First-principles data

Li4BeN2 (space group R-3m)
functional: r²SCAN
hole effective mass in the ab plane: 1.3 mₑ
mh* along c: 2.2 mₑ